PET-OMat-S (machine-learned potential) run on In3BN4 (space group P3m1) finished: cell volume V (8 atoms) = 109.2 Å³, volume per atom = 13.65 Å³
DFT (PBEsol) run on tetragonal CrHfCN (space group P4/mmm) finished: cell volume V = 41.52 Å³, number of formula units Z = 1, volume per atom = 10.38 Å³